Simulation summary

Q: What does HSE06, on the structure from r2SCANh, of the electrons alone, at long wavelengths give for P₄Si₂TeZn₃ in #5?
A: The HSE06 refractive index is 2.999 and the HSE06-calculated refractive-index anisotropy Δn is 0.008.